Ba2LaCr2TaO8 (P4/mmm, No. 123) by HSE06 → max. abs. magnetic moment per Cr atom (within atomic spheres) 2.85 μB
cobalt pyroarsenate (P-1, No. 2) by HSE06 → max. abs. magnetic moment per Co atom (within atomic spheres) 2.64 μB
TlAg2RuCl8 (P2/m) by HSE06 → max. abs. magnetic moment per Ru atom (within atomic spheres) 0.76 μB
LiTiMoO4 (Cmcm, No. 63) by HSE06 → max. abs. magnetic moment per Mo atom (within atomic spheres) 1.66 μB
LaFeO4 (I41/amd, No. 141) by HSE06 → max. abs. magnetic moment per Fe atom (within atomic spheres) 2.31 μB
CaAgNiF6 (C2/c) by HSE06 → max. abs. magnetic moment per Ni atom (within atomic spheres) 1.71 μB, max. abs. magnetic moment per Ag atom (within atomic spheres) 0.63 μB
CoFe(PO4)2 (P21/m, No. 11) by HSE06 → max. abs. magnetic moment per Fe atom (within atomic spheres) 4.02 μB, max. abs. magnetic moment per Co atom (within atomic spheres) 3.05 μB, max. abs. magnetic moment per O atom (within atomic spheres) 0.14 μB
Ba2CaNi3F12 (R-3m, No. 166) by HSE06 → max. abs. magnetic moment per Ni atom (within atomic spheres) 1.75 μB
Ca2MnH6 (Fm-3m, No. 225) by HSE06 → max. abs. magnetic moment per Mn atom (within atomic spheres) 0.78 μB
Ni2CoTeO6 (R3, No. 146) by HSE06 → max. abs. magnetic moment per Co atom (within atomic spheres) 2.60 μB, max. abs. magnetic moment per Ni atom (within atomic spheres) 1.71 μB
Mg30CoMnO32 (P4/mmm, No. 123) by HSE06 → max. abs. magnetic moment per Mn atom (within atomic spheres) 4.18 μB, max. abs. magnetic moment per Co atom (within atomic spheres) 2.59 μB
PbCu2(AsO4)(OH)3·2H2O (P21/c, No. 14) by HSE06 → max. abs. magnetic moment per Cu atom (within atomic spheres) 0.76 μB